First-principles data

r2SCAN+rVV10 run on Ge₀.₉₃₃Pt₀.₀₆₇Te (R3m), random substitutional alloy finished: V/N = 26.3 Å³/atom